DFT results

At the GLLB-SC level, Pt4S3Se4Te [Pm] (+2% biaxial strain in the (001) plane) shows a computed energy gap of 0.30 eV.

According to RPBE, Cd₄SeTe₃ [R3m] has a computed energy gap of 0.44 eV.

At the HSE06 with spin-orbit coupling level, YTOS [I4/mmm] shows a computed energy gap of 1.90 eV. Experimentally, Y2Ti2O5S2 (I4/mmm) has a band gap of 1.9 eV.

At the DFT-r2SCAN level, erbium phosphate [Cmcm] (remark: 4f levels left out) shows a computed energy gap of 6.72 eV.

At the r2SCAN+D4 level, trifluorosilane [R3m] shows a computed energy gap of 9.39 eV.

According to G0W0 with spin-orbit coupling, tolovkite (IrSbS) has a computed energy gap of 1.90 eV.

At the DFT-HSE06 level, cadmium beryllium telluride (Cd₃BeTe₄) [P4̄3m] shows a computed energy gap of 2.10 eV.

According to DFT-r2SCAN, aluminum vanadium rhenium oxide (Al₂V₂Re₂O₁₅) [R32] has a computed energy gap of 3.30 eV.